Compound; Space group; Theory; Psp [μC/cm²]; Upper-bound estimate of the polarization reversal barrier Eb [meV/atom]; Upper limit on the depth of the polar energy well [meV/atom]; Upper bound on the ideal switching field [MV/cm]; E_nonpolar − E_polar [meV/atom]
In₂AlMoO₆; #146; r²SCAN+U; 75.1; 61.3; 35.4; 34.9; 35.4